Simulation summary

Al6PtRh5 (space group No. 65) / HSE06 / volume of the unit cell (Z = 2) 319.7 Å³ / volume per atom 13.32 Å³